Simulation summary

* intermetallic Y2Pd2Cu3(100) surface in C2/m, 8.9 Å thick: SG4 (remark: doubtful: it includes the strain energy of another functional's geometry) surface energy γ 1.41 J m-2
* hexagonal LiI(10-10) surface: r2SCAN+rVV10 surface energy γ 0.21 J m-2
* pseudobrookite-type MgTi2O5(010) surface: r²SCAN surface energy γ 0.92 J m-2
* Si15C12N4 in I-43m, (111) surface: r²SCAN (remark: may be polar) surface energy γ 3.91 J m-2
* spinel MgAl2S4(310) surface: r²SCAN surface energy γ 0.60 J m-2
* C15 GdFe2 in Fd-3m, (100) surface, ending in half a plane of Gd over 2 Fe: r²SCAN surface energy γ 1.52 J m-2
* KSmB12 (potassium samarium boride) in Fm-3m, (111) slab: GGA-PBEsol surface energy γ 2.06 J m-2
* InAlSb2 (indium aluminum antimonide) in I-42d, (102) slab: r2SCAN+rVV10 surface energy γ 0.65 J m-2
* Cu3BSe3 in Pnma, (100) surface: r2SCAN+rVV10 surface energy γ 0.49 J m-2
* Cr6PdGa4 in Cmc21, (110) surface: r²SCAN surface energy γ 1.77 J m-2
* Sr2HfTiO6 (strontium hafnium titanium oxide) in Pc, (010) slab: r²SCAN surface energy γ 1.23 J m-2
* LiNi4Cd8 in I4/mmm, (310) surface, no spin: r²SCAN surface energy γ 1.03 J m-2
* MgHgSe2 (magnesium mercury selenide) in I-42d, (110) slab, 6.4 Å thick: GGA-PBEsol surface energy γ 0.36 J m-2
* SnSiF6(111) surface in Fm-3m, top layer half a plane of Sn, then 3 F: r²SCAN surface energy γ 0.06 J m-2
* AuVO3 (gold vanadium oxide) in Fmmm, (010) slab: r²SCAN surface energy γ 0.15 J m-2
* Y4Co3Ga16 in P4/mmm, (203) surface, no spin: r²SCAN surface energy γ 1.37 J m-2